Simulation summary

* Nd2InTl (P4/mmm, tetragonal): r2SCAN conventional cell volume (4 atoms) 120.2 Å³
* Cd3BiPAs2 (P-6m2, hexagonal): LDA conventional cell volume 202.5 Å³, number of formula units Z 1
* Mg5S2Se3 (Imm2, orthorhombic): r2SCAN conventional cell volume 495.7 Å³, number of formula units Z 2
* orthorhombic CaSnO3: r2SCANh conventional cell volume (20 atoms) 245.2 Å³
* LiAlSe2 (Pna21): r2SCAN conventional cell volume (16 atoms) 372.6 Å³
* Sb (Fm-3m, cubic): r2SCAN+D4 conventional cell volume (4 atoms) 106.6 Å³
* RbSrBiO3 (P3, trigonal): r2SCAN conventional cell volume (Z = 2) 251.9 Å³
* Y4GePTe2 (Cmmm, orthorhombic): r2SCAN conventional cell volume (16 atoms) 428.3 Å³
* BaGaO2F (P4/mmm, tetragonal): PBEsol conventional cell volume 65.62 Å³, number of formula units Z 1
* Zn4SSe3 (Pmm2): MACE-MPA-0 (machine-learned potential) conventional cell volume 182.6 Å³, number of formula units Z 1
* BaSr2As4 (Fdd2, orthorhombic): r2SCAN+rVV10 conventional cell volume (56 atoms) 1669 Å³
* Zr2Si (I4/mcm, tetragonal): OFR2 conventional cell volume (Z = 4) 228.9 Å³
* AuCuSn (I4/mmm, tetragonal): PET-MAD-S 1.6 (machine-learned potential) conventional cell volume 218.2 Å³, number of formula units Z 4, volume per atom 18.18 Å³
* Ga3P2As (Imm2, orthorhombic): PBEsol conventional cell volume (12 atoms) 250.7 Å³, volume per atom 20.89 Å³
* MgYAlGe2 (P3m1, trigonal): HSE06 conventional cell volume 108.9 Å³, number of formula units Z 1
* Na3Sm2TbTe6 (C2/m): r2SCAN+rVV10 conventional cell volume (Z = 2) 762.5 Å³, volume per atom 31.77 Å³